{"compound": "tetragonal Pd₅Mg₂GeSi₂", "space_group": "P4/mbm", "method": "r2SCAN", "modulus of the germanium nuclear quadrupole coupling e²Qq/h [MHz]": 5.36, "highest Ge NQR frequency [MHz]": 0.893, "silicon electric field gradient (V_zz) [×10²¹ V/m²]": -1.19, "EFG asymmetry (Si)": 0.09}
{"compound": "tetragonal Ru₅V₂ZrB₂", "space_group": "P4/mbm", "method": "r2SCAN", "modulus of the vanadium nuclear quadrupole coupling e²Qq/h [MHz]": 1.68, "highest V NQR frequency [MHz]": 0.328, "boron electric field gradient (V_zz) [×10²¹ V/m²]": 0.16, "EFG asymmetry (B)": 0.18, "modulus of the boron nuclear quadrupole coupling e²Qq/h [MHz]": 0.157, "highest B NQR frequency [MHz]": 0.079}
{"compound": "hexagonal In₃Au₂Mg₃", "space_group": "P-62m", "method": "r2SCAN", "modulus of the indium nuclear quadrupole coupling e²Qq/h [MHz]": 97.5, "highest In NQR frequency [MHz]": 14.8}
{"compound": "rhombohedral Ga₂BiKI₆", "space_group": "R3", "method": "r²SCAN+rVV10", "modulus of the bismuth nuclear quadrupole coupling e²Qq/h [MHz]": 6.17, "highest Bi NQR frequency [MHz]": 1.03}
{"compound": "tetragonal Bi₂Eu₄O", "space_group": "I4/mmm", "method": "r²SCAN+rVV10", "modulus of the oxygen nuclear quadrupole coupling e²Qq/h [MHz]": 2.28, "highest O NQR frequency [MHz]": 0.684}
{"compound": "triclinic CrZnP₂O₇", "space_group": "P-1", "method": "r²SCAN+U", "modulus of the chromium nuclear quadrupole coupling e²Qq/h [MHz]": 5.20, "highest Cr NQR frequency [MHz]": 2.75}
{"compound": "rhombohedral Ir₂Ta₃Ti₃", "space_group": "R32", "method": "r2SCAN", "modulus of the tantalum nuclear quadrupole coupling e²Qq/h [MHz]": 2601, "highest Ta NQR frequency [MHz]": 557}
{"compound": "hexagonal RuZrSi", "space_group": "P-62m", "method": "r2SCAN", "modulus of the ruthenium nuclear quadrupole coupling e²Qq/h [MHz]": 41.8, "highest Ru NQR frequency [MHz]": 12.4}